Simulation summary

| Formula | Functional | Remark | Calculated gap without tail states [eV] |
|---|---|---|---|
| a-Ge$_{36}$Sb$_{12}$Se$_{27}$Te$_{25}$ | HSE06 | a learned potential made the glass | 1.465 |